- Ti$_{2}$AlC/AlGaN$_{2}$(10-10) Schottky contact: r2SCAN with HSE06 band edges (remark: this method failed its lab check) electron barrier 1.40 eV, hole barrier 2.78 eV
- Im-3m Ta(100) on P3221 SiO2(01-11): r2SCAN+rVV10 with HSE06 band edges (remark: this method failed a lab check: a barrier's change between two metals on one substrate) electron barrier 2.57 eV, hole barrier 5.29 eV
- P63/mcm Ti5Si3(10-10) on C2/m As2Te3(001): r2SCAN+rVV10 with HSE06 band edges (remark: this method failed a lab check: a barrier's change between two metals on one substrate) electron barrier 0.04 eV, hole barrier 0.62 eV
- a-Sc$_{0.8}$Ta$_{0.2}$O$_{1.7}$ on InSb: r2SCAN with hybrid band edges (remark: a learned potential made the glass; this method failed its lab check) electron barrier 3.161 eV, hole barrier 2.598 eV
- ZrSi2-type HfGe$_{2}$(010) deposited on cubic ZrO$_{2}$(110): r2SCAN+rVV10 with HSE06 band edges (remark: this method failed a lab check: a barrier's change between two metals on one substrate) electron barrier 0.69 eV, hole barrier 4.30 eV
- fcc Cu(111) deposited on proustite Ag$_{3}$AsS$_{3}$(11-20): r2SCAN+rVV10 with HSE06 band edges (remark: this method failed a lab check: a barrier's change between two metals on one substrate) electron barrier 0.86 eV, hole barrier 0.92 eV
- C49-TiSi2 on Si(001), with segregated Sb: r2SCAN with HSE06 band edges (remark: this method failed its lab check) electron barrier 0.68 eV, hole barrier 0.44 eV
- ScIn$_{3}$/AlAs(110) Schottky contact: r2SCAN with HSE06 band edges (remark: this method failed its lab check) electron barrier 0.77 eV, hole barrier 1.22 eV
- Pm-3m PrCd(100) on Cmc21 Ca3Ti2O7(100): r2SCAN+rVV10 with HSE06 band edges (remark: this method failed a lab check: a barrier's change between two metals on one substrate; 4f levels left out) electron barrier 0.18 eV, hole barrier 3.85 eV
- ML ZrS$_{2}$ in contact with Nb(110): r2SCAN+rVV10 with HSE06 band edges (remark: the sheet didn't stay whole; this method failed a lab check: a barrier's change between two contacts, against spectra) electron barrier 0.601 eV, hole barrier 1.39 eV
- Ni$_{3}$Si/Si(100) Schottky contact, with Ba segregated at the interface: r2SCAN with HSE06 band edges (remark: this method failed its lab check) electron barrier 0.40 eV, hole barrier 0.72 eV
- ScGa$_{2}$/CdZnTe$_{2}$(001) Schottky contact: r2SCAN with HSE06 band edges (remark: this method failed its lab check) electron barrier 0.48 eV, hole barrier 0.99 eV
- Fm-3m Al(111) on P63/mmc MoS2(0001): r2SCAN+rVV10 with HSE06 band edges (remark: this method failed a lab check: a barrier's change between two metals on one substrate) electron barrier 0.475 eV, hole barrier 0.971 eV; vs experiment: Al on MoS2: Schottky barrier for electrons = 7 meV (approximate, three layers thick, transistor contact)
- cubic RhSi(111) deposited on hexagonal ZnO(0001)A: r2SCAN+rVV10 with HSE06 band edges (remark: this method failed a lab check: a barrier's change between two metals on one substrate) electron barrier -0.0621 eV, hole barrier 2.58 eV
- L12 HfIr$_{3}$(110) deposited on hexagonal CaP(10-10): r2SCAN+rVV10 with HSE06 band edges (remark: this method failed a lab check: a barrier's change between two metals on one substrate) electron barrier 0.52 eV, hole barrier 0.50 eV
- β-Mo$_{2}$N(101) deposited on trigonal MgBr$_{2}$(0001): r2SCAN+rVV10 with HSE06 band edges (remark: this method failed a lab check: a barrier's change between two metals on one substrate) electron barrier 1.03 eV, hole barrier 4.43 eV
- Bi/BeTe(001) Schottky contact: r2SCAN with HSE06 band edges (remark: this method failed a lab check: a barrier's change between two contacts on one III–V crystal; this method failed a lab check: a barrier's change between two nitrides or other such compounds on Si or Ge) electron barrier 2.01 eV, hole barrier 0.401 eV
- orthorhombic BaPd(010) deposited on cubic C(110): r2SCAN+rVV10 with HSE06 band edges (remark: this method failed a lab check: a barrier's change between two metals on one substrate) electron barrier 3.77 eV, hole barrier 1.54 eV
- PbO(001)/Sb(0001) interface: r2SCAN+rVV10 with HSE06 band edges electron barrier 1.36 eV
- trigonal PtSe$_{2}$(0001) deposited on hexagonal BeO(11-20): r2SCAN+rVV10 with HSE06 band edges (remark: this method failed a lab check: a barrier's change between two metals on one substrate) electron barrier 6.11 eV, hole barrier 3.48 eV
- hexagonal Cd(0001) deposited on half-Heusler YPtSb(110): r2SCAN+rVV10 with HSE06 band edges (remark: this method failed a lab check: a barrier's change between two metals on one substrate) electron barrier 0.72 eV, hole barrier -0.07 eV
- NiSb$_{2}$/Ge(100) Schottky contact: r2SCAN with HSE06 band edges (remark: this method failed its lab check) electron barrier 0.68 eV, hole barrier -0.03 eV
- orthorhombic HfSi(110) deposited on hexagonal MoTe$_{2}$(0001): r2SCAN+rVV10 with HSE06 band edges (remark: this method failed a lab check: a barrier's change between two metals on one substrate) electron barrier 0.25 eV, hole barrier 0.96 eV
- hexagonal NbN(10-10) deposited on tetragonal Ba$_{3}$In$_{2}$O$_{6}$(001): r2SCAN+rVV10 with HSE06 band edges (remark: this method failed a lab check: a barrier's change between two metals on one substrate) electron barrier -0.351 eV, hole barrier 2.47 eV